{"formula": "Mg2PdAgAu4", "sg": "P4/mmm", "xc": "r²SCAN", "real part of the dielectric function at 633 nm": -11, "ε_2 at 633 nm": 8.5}